Calculated properties

Formula, Space group, Functional, Bulk elastic modulus [GPa]
Ta2Se, P4/nmm, r2SCAN+rVV10, 87